Calculated properties

formula & space group & functional & L* & CIELAB red-green coordinate a* & colour coordinate b* & metric chroma C*$_{ab}$ \\
\hline
monoclinic Sc$_5$YSe$_6$ & C2/m & r2SCAN meta-GGA & 71 & 10 & 58 & 59 \\
hexagonal CuBaP & P6$_3$/mmc & r2SCAN meta-GGA & 69 & 0.00 & 3 & 3 \\